Simulation summary

## LaSn2Sb [P4/mmm]
r2SCAN+rVV10 results
5d-projected local density of states at the Fermi level per eV per lanthanum atom: 0.45
4f-projected local density of states at the Fermi level per eV per lanthanum atom: 0.22
5s-projected local density of states at the Fermi level per eV per tin atom: 0.068
5p-projected local density of states at the Fermi level per eV per tin atom: 0.51
5s-projected local density of states at the Fermi level per eV per antimony atom: 0.064
5p-projected local density of states at the Fermi level per eV per antimony atom: 0.38

## Zr3Pd4Bi4 [I-42m]
r²SCAN results
298 K rms displacement ⟨u_c²⟩^(1/2) of zirconium atoms: 0.076 Å
√⟨u_⊥c²⟩ of Zr at 298 K: 0.076 Å
298 K rms displacement ⟨u_c²⟩^(1/2) of palladium atoms: 0.084 Å
√⟨u_⊥c²⟩ of Pd at 298 K: 0.083 Å
298 K rms displacement ⟨u_c²⟩^(1/2) of bismuth atoms: 0.082 Å
√⟨u_⊥c²⟩ of Bi at 298 K: 0.083 Å